Simulation summary

compound; space group; case; functional; remark; result
monoclinic ZrO₂; -; nearest-neighbor Al_Zr–Sc_Zr pair; DFT-r2SCAN; -; metastable transition level above valence band (-1/-2) 0.54 eV
ZB InP; -; nearest-neighbor O_P–Vac_In pair; DFT-r2SCAN; O_P–v_In can rearrange into a lower defect; metastable transition level above valence band (+1/0) -0.13 eV
monoclinic Ga₂O₃; -; nearest-neighbor Al_Ga–C_O pair; DFT-r2SCAN; Al_Ga–C_O(+4) has rearranged away from the named sites; metastable transition level above valence band (+4/+3) 1.25 eV
HfZrO₄; Pc, No. 7; nearest-neighbor Al_Hf–Al_Hf pair, compositionally ordered alloy; DFT-HSE06; the host may rearrange around Al_Hf–Al_Hf(0); "metastable transition level above valence band (0/-1) 2.03 eV; metastable transition level below conduction band (0/-1) 3.56 eV"
monoclinic HfO₂; P2₁/c, No. 14; nearest-neighbor Sr_Hf–Fᵢ pair; DFT-r2SCAN; "Sr_Hf–F_i(-1) can rearrange into a lower defect; the host may rearrange around Sr_Hf–F_i(-1); Sr_Hf–F_i can rearrange into a lower defect"; metastable transition level above valence band (-1/-2) 1.62 eV
zinc blende ZnS; -; point defect Vac_S; DFT-r2SCAN; -; "metastable transition level above valence band (+2/+1) 1.58 eV; metastable transition level above valence band (+1/0) 0.76 eV"
C-type Sc₂O₃; -; nearest-neighbor Si_Sc–Vac_Sc pair; DFT-r2SCAN; the host may rearrange around Si_Sc–v_Sc(+1); metastable transition level above valence band (+1/0) 1.10 eV
zinc blende AlAs; F4̄3m, No. 216; nearest-neighbor O_As–Te_As pair; DFT-r2SCAN; the host may rearrange around O_As–Te_As(0); metastable transition level above valence band (+1/0) 0.53 eV
alpha-Al₂O₃; R3̄c, No. 167; nearest-neighbor Oᵢ–Oᵢ pair; DFT-r2SCAN; O_i–O_i(-4) may not be converged; metastable transition level above valence band (-3/-4) 3.42 eV
zinc-blende CdTe; F-43m; Ag on Cd's site next to Na on Cd's site; DFT-HSE06; -; "metastable transition level above valence band (0/-1) 0.66 eV; metastable transition level below conduction band (0/-1) 0.85 eV; metastable transition level above valence band (-1/-2) 0.59 eV; metastable transition level below conduction band (-1/-2) 0.92 eV"
zircon (ZrSiO₄); -; nearest-neighbor Vac_Si–Hᵢ pair; DFT-r2SCAN; the host may rearrange around v_Si–H_i(0); metastable transition level above valence band (0/-1) 2.08 eV
zinc-blende GaP; F-43m; O on P's site next to a vacancy of P; DFT-r2SCAN; "the host may rearrange around O_P–v_P(0); O_P–v_P can rearrange into a lower defect"; metastable transition level above valence band (+1/0) 0.43 eV
BN; F4̄3m, No. 216; nearest-neighbor O_N–Si_B pair; DFT-r2SCAN; -; "metastable transition level above valence band (+2/+1) 3.68 eV; metastable transition level above valence band (+1/0) 3.12 eV"
tetragonal GeO₂; -; nearest-neighbor As_Ge–Vac_Ge pair; DFT-r2SCAN; As_Ge–v_Ge can rearrange into a lower defect; metastable transition level above valence band (-1/-2) 0.62 eV